Computed values

| crystal | space group | system | functional | remark | result |
|---|---|---|---|---|---|
| WMoSe2Te2 | P21/m | +1.6% biaxial strain in the (001) plane, other dimensions held | DFT-PBE | - | DOS within ~0.4 eV of EF 0.321 states/eV per atom |
| PdAu4Cu3Sn4 | C2/m | -3.6% uniaxial strain along [001] | DFT-r2SCAN | - | DOS within ~0.4 eV of EF 0.318 states/eV per atom; axial stress under uniaxial loading (tensile positive) -4.401 GPa |
| ordered NiP0.5As0.5 | C2/m, No. 12 | - | WC | - | DOS within ~0.4 eV of EF 0.496 states/eV per atom |
| GeSi8C3 | P3m1 | - | DFT-PBE | - | DOS within ~0.4 eV of EF 0.212 states/eV per atom |
| WAs2 | C2/m | neutral W vacancy, 36-atom cell | DFT-r2SCAN | - | DOS within ~0.4 eV of EF 0.371 states/eV per atom |
| TaSSe | P-6m2, No. 187 | - | PBE+D3(BJ) | doubtful | DOS within ~0.4 eV of EF 0.639 states/eV per atom |
| TiWN2 | P-6m2, No. 187 | C replacing N (C_N), 25% C | DFT-PBEsol | - | DOS within ~0.4 eV of EF 0.402 states/eV per atom |
| Co2HfSi2 | I4/mmm, No. 139 | - | vdW-DF-cx | - | DOS within ~0.4 eV of EF 0.552 states/eV per atom |
| cubic Laves phase YIr2 | - | - | DFT-PBE | - | DOS within ~0.4 eV of EF 0.701 states/eV per atom |
| TiMoS2Te2 | P3m1, No. 156 | - | LAK | - | DOS within ~0.4 eV of EF 0.320 states/eV per atom |
| VCr | Pm-3m, No. 221 | - | AM05 | - | DOS within ~0.4 eV of EF 0.885 states/eV per atom |
| ordered Co2Hf0.5Zr0.5Si2 | Cmmm, No. 65 | - | vdW-DF-cx | - | DOS within ~0.4 eV of EF 0.564 states/eV per atom |